Calculated properties

[r2SCAN+rVV10 with HSE06 band edges] CsTmS₂ (space group R-3m), N dopant on a S site (remark: 4f levels left out): transition level above valence band (0/-1) = 0.85 eV, transition level below conduction band (0/-1) = 2.15 eV
[HSE06] SrBiS₂F (space group P4/nmm), S vacancy, Wyckoff position 2c at (0.25, 0.25, 0.81) (remark: further charges may be stable; By its imaginary polar vibration the perfect crystal would distort at 0 K, and these numbers are for the undistorted form): transition level above valence band (+2/+1) = 1.22 eV, transition level below conduction band (+2/+1) = 0.00 eV, transition level above valence band (+1/0) = 1.22 eV, transition level below conduction band (+1/0) = 0.00 eV
[HSE06] Rb₅LiO₂Te (space group P4/mmm), N dopant on a Te site: transition level above valence band (+1/0) = 1.21 eV, transition level below conduction band (+1/0) = 0.75 eV
[HSE06] Rb₂Cd(SeO₃)₂ (space group R-3m), In dopant on a Cd site: transition level above valence band (+1/-1) = 3.96 eV, transition level below conduction band (+1/-1) = 1.49 eV
[r2SCAN] glassy Al₂HfO₅, Si dopant on an O site, site-averaged (remark: the same calculation in HSE06 failed its lab check; a learned potential made the glass): transition level above valence band (+2/+1) = 3.30 eV, transition level above valence band (+1/0) = 2.93 eV, transition level above valence band (0/-1) = 3.68 eV, transition level above valence band (-1/-2) = 3.53 eV, transition level above valence band (+2/0) = 3.11 eV, transition level above valence band (0/-2) = 3.61 eV
[r2SCAN with HSE06 band edges] BeZnGe₂As₄ (space group I-42m), O dopant on an As site (remark: further charges may be stable): transition level above valence band (0/-1) = 0.21 eV, transition level below conduction band (0/-1) = 0.26 eV
[PBE0] m-ZrO₂, defect pair of a Mg dopant on a Zr site and a Mg dopant on a Zr site (remark: the host may rearrange around Mg_Zr–Mg_Zr(-1)): transition level above valence band (-1/-2) = 2.03 eV
[r2SCAN with HSE06 band edges] GeSi3O8 (space group P3221), F on O's site, site 6c at 0.06 0.85 0.56 (remark: further charges may be stable): transition level above valence band (+1/-1) = 4.23 eV, transition level below conduction band (+1/-1) = 2.74 eV
[DD-RSH-CAM] CuNbO₃ (space group C2/m), W dopant on a Nb site, 4i site at (0.25, 0, 0.73) (remark: further charges may be stable): transition level above valence band (+1/0) = 1.80 eV, transition level below conduction band (+1/0) = 1.32 eV
[HSE06] La₃AlO₆ (space group Cmc2₁), Mg dopant on an Al site: transition level above valence band (+1/0) = 0.35 eV, transition level below conduction band (+1/0) = 5.45 eV, transition level above valence band (0/-1) = 0.94 eV, transition level below conduction band (0/-1) = 4.86 eV
[HSE06] 15R-SiC, Si vacancy, position 3a, x/a = 0, y/b = 0, z/c = 0.27: transition level above valence band (+2/+1) = 1.34 eV, transition level below conduction band (+2/+1) = 1.52 eV, transition level above valence band (-1/-2) = 2.51 eV, transition level below conduction band (-1/-2) = 0.35 eV, transition level above valence band (-2/-3) = 2.79 eV, transition level below conduction band (-2/-3) = 0.06 eV
[DD-RSH-CAM] LaPdBi (space group F-43m), Bi vacancy: transition level above valence band (+1/0) = 0.25 eV, transition level below conduction band (+1/0) = 0.01 eV
[r2SCAN with HSE06 band edges] C (space group Fd-3m), Ce on C's site: transition level above valence band (+2/+1) = 0.80 eV, transition level below conduction band (+2/+1) = 4.51 eV, transition level above valence band (+1/0) = 1.57 eV, transition level below conduction band (+1/0) = 3.73 eV, transition level above valence band (0/-1) = 4.79 eV, transition level below conduction band (0/-1) = 0.51 eV
[HSE06] zinc-blende SiGe (space group F-43m), defect pair of the F interstitial and a Ge vacancy, ordered alloy (remark: v_Ge–F_i can rearrange into a lower defect): transition level above valence band (-1/-2) = 1.03 eV, transition level below conduction band (-1/-2) = 0.07 eV
[r2SCAN with HSE06 band edges] K₂Ge(IO₃)₆ (space group R-3), Cl dopant on an O site, Wyck. 18f, x/a = 0.05, y/b = 0.57, z/c = 0.36 (remark: further charges may be stable): transition level above valence band (+1/-1) = 2.88 eV, transition level below conduction band (+1/-1) = 1.65 eV
[HSE06] Ag₂HgSiS₄ (space group I-42m), antisite S on the Si sublattice (remark: further charges may be stable): transition level above valence band (+2/0) = 0.70 eV, transition level below conduction band (+2/0) = 0.83 eV, transition level above valence band (0/-1) = 1.07 eV, transition level below conduction band (0/-1) = 0.46 eV, transition level above valence band (-1/-2) = 1.31 eV, transition level below conduction band (-1/-2) = 0.22 eV